GGA-PBE run on Cr₇Zn₆Ge₂ (space group No. 227) finished: total magnetic moment = 0.00 μB per formula unit
r²SCAN+rVV10 run on PbSn₃Se₄ (space group No. 6) finished: total magnetic moment = 0.00 μB per formula unit
r²SCAN run on Ho5Tm3Ir2In2 (space group F-43m) (remark: 4f moments left out) finished: total magnetic moment = 0.00 μB per formula unit
r²SCAN run on Mn₂Al₉C₅N (space group No. 156) finished: total magnetic moment = 0.00 μB per formula unit
r²SCAN+rVV10 run on KOsO₄Cl (space group No. 216) finished: total magnetic moment = 0.00 μB per formula unit
r²SCAN run on Zn₂(NH₂)F₃ (space group No. 38) finished: total magnetic moment = 0.00 μB per formula unit
r²SCAN run on Sr4InGa2 (space group R-3m) finished: total magnetic moment = 0.94 μB per formula unit
GGA-PBEsol run on rhombohedral double perovskite La₂MnNiO₆ finished: total magnetic moment = 5.0 μB per formula unit
r²SCAN run on NiAs-type iron monoantimonide finished: total magnetic moment = 0.00 μB per formula unit
PBEsol+SOC run on InCrO₂ (space group No. 166) (remark: other calculations of this phase find no net moment) finished: total magnetic moment = 2.95 μB per formula unit
rev-vdW-DF2 run on Ti₂V₂SSe₇ (space group No. 156) (remark: another spin order may be lower) finished: total magnetic moment = 1.65 μB per formula unit
r²SCAN+rVV10 run on rhenium tetrafluoride (space group No. 139) finished: total magnetic moment = 0.00 μB per formula unit